First-principles data

With r²SCAN+rVV10, we obtain for Ir4Si5 (10-1) [P21/m] deposited on aluminum (111) [Fm-3m] an ideal work of separation of 2.67 J/m^2, a minimum distance across the interface d_min of 2.46 Å and a contact potential of 0.52 eV. With r²SCAN+rVV10, we obtain for MgRh2O4 (111) [Fd-3m] deposited on gadolinium vanadate (110) [I41/amd] an ideal work of separation of 1.45 J/m^2, a minimum distance across the interface d_min of 1.95 Å and an interface dipole of -1.03 eV. With r²SCAN+rVV10, we obtain for gallium arsenide (111)A [F-43m] deposited on lanthanum oxide (0001) [P-3m1], lattice match 2 an ideal work of separation of 1.24 J/m^2, a minimum distance across the interface d_min of 2.01 Å and an interface dipole of 1.40 eV. With r²SCAN+rVV10, we obtain for niobium digermanide (10-10) [P6222] deposited on ScNi2 (110) [Fd-3m] an ideal work of separation of 4.04 J/m^2, a minimum distance across the interface d_min of 2.28 Å and a contact potential of -0.438 eV. Calculations on titanium disilicide (010) [Cmcm] deposited on lithium phosphide (0001) [P63/mmc] with r²SCAN+rVV10 (remark: this method failed a lab check: work of separation) yield an ideal work of separation of 1.36 J/m^2. With r²SCAN+rVV10, we obtain for I41md TaAs(103) on Cc Cu2SiSe3(010) (remark: this method failed a lab check: work of separation) an ideal work of separation of 0.715 J/m^2. With r²SCAN+rVV10, we obtain for titanium digermanide (010) [Fddd] deposited on gold (111) [Fm-3m] an ideal work of separation of 2.31 J/m^2, a minimum distance across the interface d_min of 2.50 Å and a contact potential of -0.61 eV. Calculations on Pd(111) on Ti2N(101) (anti-rutile structure) with r²SCAN+rVV10 (remark: this method failed its lab check) yield an ideal work of separation of 4.12 J/m^2, a work of adhesion (lesser of the work of separation and twice the metal surface energy) of 3.78 J/m^2 and a contact angle θ of 0 deg. With r²SCAN+rVV10, we obtain for palladium(II) selenide (100) [P42/mbc] deposited on lanthanum oxyfluoride (101) [P4/nmm] an ideal work of separation of 0.76 J/m^2, a minimum distance across the interface d_min of 2.10 Å and an interface dipole of 0.80 eV. Calculations on P63/mmc Be(0001) on Cmc21 Si2N2O(010) with r²SCAN+rVV10 (remark: this method failed a lab check: work of separation) yield an ideal work of separation of 1.85 J/m^2. Calculations on trinickel phosphide (110) [I-4] deposited on yttrium dihydride (110) [Fm-3m] with r²SCAN+rVV10 yield an ideal work of separation of 2.05 J/m^2, a minimum distance across the interface d_min of 1.65 Å and a contact potential of 3.09 eV. Calculations on a tin (100)/W-terminated tungsten carbide-structured tungsten carbide (0001) stack with r²SCAN+rVV10 yield an ideal work of separation of 3.09 J/m^2, a work of adhesion (lesser of the work of separation and twice the metal surface energy) of 1.19 J/m^2, a contact angle θ of 0 deg and an interfacial distance of 2.38 Å. With r²SCAN+rVV10, we obtain for Hg2GeSe4 (001) [I-4] deposited on gallium arsenide (100) [F-43m] an ideal work of separation of 1.03 J/m^2, a minimum distance across the interface d_min of 2.50 Å and an interface dipole of -0.614 eV. Calculations on disilicon dinitride oxide (110) [Cmc21] deposited on magnesium niobate (010) [Pbcn] with r²SCAN+rVV10 yield an ideal work of separation of 2.66 J/m^2, a minimum distance across the interface d_min of 1.65 Å and an interface dipole of 1.02 eV. With r²SCAN+rVV10, we obtain for sodium bromide (100) [Fm-3m] deposited on zinc selenide (100) [F-43m], lattice match 2 an ideal work of separation of 0.447 J/m^2, a minimum distance across the interface d_min of 2.93 Å and an interface dipole of -1.11 eV. Calculations on Na2HgO2 (001) [I4/mmm] deposited on CZTS (001) [I-4] with r²SCAN+rVV10 yield an ideal work of separation of 0.736 J/m^2 and a minimum distance across the interface d_min of 2.05 Å. Calculations on sodium hydride (100) [Fm-3m] deposited on lanthanum oxytelluride (103) [I4/mmm] with r²SCAN+rVV10 yield an ideal work of separation of 0.51 J/m^2, a minimum distance across the interface d_min of 2.32 Å and an interface dipole of -0.79 eV. With r²SCAN+rVV10, we obtain for antimony selenide (101) [Pnma] deposited on barium dititanate (10-1) [C2] an ideal work of separation of 0.792 J/m^2, a minimum distance across the interface d_min of 2.02 Å and an interface dipole of 1.65 eV. With r²SCAN+rVV10, we obtain for lithium (110) [Im-3m] deposited on TbZn (110) [Pm-3m] an ideal work of separation of 1.48 J/m^2, a minimum distance across the interface d_min of 2.78 Å and a contact potential of -0.460 eV. Calculations on LaCuO3 (01-12) [R-3c] deposited on CZTSe (100) [I-4] with r²SCAN+rVV10 (remark: this method failed a lab check: work of separation) yield an ideal work of separation of 1.90 J/m^2. Calculations on P42/mnm MgF2(101) on R-3 CaSnO3(0001) with r²SCAN+rVV10 yield an ideal work of separation of 0.717 J/m^2, a minimum distance across the interface d_min of 2.26 Å and an interface dipole of 2.41 eV. Calculations on Im-3m Li(100) on P4/mbm Nb3B2(111) with r²SCAN+rVV10 yield an ideal work of separation of 2.33 J/m^2, a minimum distance across the interface d_min of 2.31 Å and a contact potential of -1.79 eV. With r²SCAN+rVV10, we obtain for P-3m1 MgCl2(0001) on Fm-3m HfO2(111) an ideal work of separation of 0.337 J/m^2, a minimum distance across the interface d_min of 3.35 Å and an interface dipole of -0.435 eV. With r²SCAN+rVV10, we obtain for praseodymium dihydride (111) [Fm-3m] deposited on gallium selenide (0001) [P-6m2] (remark: this method failed a lab check: work of separation) an ideal work of separation of 0.57 J/m^2.